Simulation summary

[DFT (r2SCAN)] PdNi5 [Cmmm]: cell volume (Z = 2) = 136.0 Å³, volume per atom = 11.34 Å³
[MS-B86bl] Heusler HfNi2Ga: cell volume (16 atoms) = 217.8 Å³, volume per atom = 13.61 Å³
[DFT-PBEsol] YPt [Cmcm]: cell volume = 172.0 Å³, number of atoms in the cell = 8
[PBE+D3(BJ)] Ga3AlSb4 [P3m1]: cell volume = 231.0 Å³, number of formula units Z = 1
[DFT (r2SCAN)] Ho2Cu2GaSi [P3m1]: cell volume (6 atoms) = 110.8 Å³
[GFN1-xTB (tight binding)] cobalt disilicide [P6/mmm]: cell volume (3 atoms) = 39.93 Å³
[r2SCAN+rVV10] Sc3Zr6Ga2Ge6Te [Pmmn]: cell volume = 700.9 Å³, number of formula units Z = 2
[PET-OMat-S (machine-learned potential)] zinc-blende cadmium selenide [F-43m]: cell volume = 239.2 Å³, number of atoms in the cell = 8